According to r²SCAN+rVV10 with HSE06 band edges, the point defect F(Te) in chalcopyrite copper aluminum telluride has a number of unpaired electrons (q = +1) of 0.00, a number of unpaired electrons (q = -1) of 0.00, a number of unpaired electrons (q = -2) of 1 and a number of unpaired electrons (q = -3) of 0.00. According to r²SCAN with HSE06 band edges, the point defect Zr(Sc) in ScAlCO (P6_3mc) (remark: further charges may be stable) has a (+/0) CTL above the VBM of 1.81 eV and a (+/0) CTL below the CBM of 0.36 eV. According to DFT (r2SCAN), PrZr2F11 (Ibam) has a VB1–VB2 splitting of 0.00 eV. At the DFT (r2SCAN) level, BaNi2Sn2O7 (I4/mmm) (remark: not the ground state) shows a min. optical phonon freq. at Γ (imag. as negative) of 106.6 cm-1. According to DFT (r2SCAN), lithium perrhenate (C2/m) has a theoretical density of 5.21 g/cm3 and a cohesive energy per atom of 5.40 eV/atom. As measured, LiReO4 (phase not stated) has a density of 4.61 g/cm³. At the PET-OMAD-S (machine-learned potential) level, Ag2Al2Se3S (C2) shows a B0 of 40 GPa. According to DFT (r2SCAN), Li2SeBr6 (P-31m) has a r²SCAN bandgap excluding SOC of 2.50 eV. At the HSE06+BSE level, C4H8N10O8 (P-1) (+1.6% (010) biaxial strain) shows an Eb (lowest direct exciton) of 2.206 eV and an E_opt (first bright exciton) of 2.176 eV.